DFT results

Calculations on tetragonal BaMg2Si2Sr [P4mm] with r2SCAN meta-GGA yield a unit cell volume (6 atoms) of 162.8 Å³.
With r2SCAN meta-GGA, we obtain for tetragonal Mg2Mn2Sn3Sr2 [I4mm] a unit cell volume of 492.3 Å³ and a number of atoms in the cell of 18.
With r2SCAN+rVV10, we obtain for monoclinic CdS4Te2Zn5 [Cm] a unit cell volume (Z = 2) of 552.5 Å³.
With HSE06+D3(BJ), we obtain for monoclinic PdS4Sn [C2/m] a unit cell volume of 233.4 Å³, a number of atoms in the cell of 12 and a volume per atom of 19.45 Å³.
Calculations on Rb3VO4 [I-42m] with LDA+U yield a unit cell volume of 336.0 Å³ and a number of formula units Z of 2.
With r2SCAN meta-GGA, we obtain for orthorhombic Ba2O7Sb2 [Imma] a unit cell volume (Z = 4) of 652.1 Å³.
With DFT (PBEsol), we obtain for InI [Cmcm] a unit cell volume (8 atoms) of 277.2 Å³ and a volume per atom of 34.65 Å³.
With r2SCAN+rVV10, we obtain for monoclinic CsCu2RbSe2 [P21/m] a unit cell volume (12 atoms) of 402.4 Å³.